KNaPdF6 (P312) / DFT (r2SCAN) / mean net atomic charge of K from Bader analysis 0.93 e / mean net atomic charge of Na from Bader analysis 0.91 e / mean net atomic charge of Pd from Bader analysis 1.90 e / mean net atomic charge of F from Bader analysis -0.62 e
MgAl2Se4 (P-42m) / hybrid DFT (HSE06) / V/N 25 Å3/atom
ZnPdTeO6 (P-31c), electrons / r2SCAN + SOC / thermoelectric power (TEP) at room temperature with doping of 1e+18 per cubic centimetre -680 μV/K / thermoelectric power (TEP) at room temperature with doping of 1e+19 per cubic centimetre -482 μV/K / thermoelectric power (TEP) at room temperature with doping of 1e+20 per cubic centimetre -286 μV/K / thermoelectric power (TEP) at room temperature with doping of 1e+21 per cubic centimetre -110 μV/K
non-crystalline S-Se-Sb (37 at.% Se and 26 at.% Sb, balance S) / r2SCAN+rVV10 (remark: a learned potential made the glass) / specific heat capacity in the harmonic approximation at 500 K 0.334 J g⁻¹ K⁻¹ / specific heat capacity in the harmonic approximation at 600 K 0.337 J g⁻¹ K⁻¹
NaClF (I4/mmm), +1.6% biaxial strain parallel to (110), zero out-of-plane strain / hybrid DFT (HSE06) / calculated band gap Eg 3.6 eV
IrBi3 (Im-3), gap: HSE06 / an index that was given by hand (remark: with an index that was given by hand) / mask's best-focus shift between two pitches 9.1 nm / layer thickness d (OD = 3, λ = 193 nm) 61 nm / contrast of the reticle's dense line/space pattern 94.9 % / film refractive index at 193 nm 1.40
Ta(110) coating on Ta-terminated Ta2N(10−11) (ε-Fe2N structure) / r2SCAN+rVV10 / work of separation W_sep 4.63 J/m^2 / work of adhesion (capped at twice the metal surface energy) 4.63 J/m^2 / contact angle 51.7 ° / interface spacing 1.77 Å
Sr2MgHfS5 (Cmc21) / r2SCAN + SOC / hole-band spin splitting 0.00 meV / valence-band linear Rashba/Dresselhaus spin-splitting coefficient 0.05 eV Å / CB spin splitting 0.00 meV
KNaAgF6 (C2) / hybrid DFT (HSE06) / largest magnitude of the magnetisation integrated over one Ag-centred atomic sphere 0.38 μ_B / largest magnitude of the magnetisation integrated over one F-centred atomic sphere 0.24 μ_B
C13H11FO4 (P-1) / hybrid DFT (HSE06) / calculated band gap Eg 3.6 eV
Ba2MgPt4Sn3 (P-4m2) / DFT (r2SCAN) / partial DOS of Ba 5d states at EF per eV and Ba atom 0.64 / partial DOS of Pt 5d states at EF per eV and Pt atom 0.32 / partial DOS of Sn 5s states at EF per eV and Sn atom 0.049 / partial DOS of Sn 5p states at EF per eV and Sn atom 0.75
MgMo2Pt3 (P4/mmm) / optB88-vdW (remark: doubtful: the average over energy may be far from the value at the Fermi level itself, and can even change the other way) / electronic DOS in a window of about ±0.2 eV centered on the Fermi energy 0.715 states/eV per atom
C12H10Cl2HgN2O4 (P-1), -4.5% biaxial strain in the (001) plane / HSE06+D3 (remark: doubtful) / reciprocal of the direction-averaged inverse hole effective mass 1.953 m_e
V6IrGa (Amm2) / DFT (r2SCAN) / optical dielectric constant (real part, 633 nm) -4.7 / imaginary dielectric function ε2(633 nm) 30
Y4Ag3Au (P4/mmm) / DFT (r2SCAN) / shear modulus 31.5 GPa / Young's modulus of elasticity 83.3 GPa / Poisson coefficient 0.32 / density 7.70 g cm⁻³ / B 77.5 GPa / universal anisotropy factor AU 0.06
SnB2S4 (P21/c) / r2SCAN + SOC / r2SCAN band gap with spin-orbit coupling 1.95 eV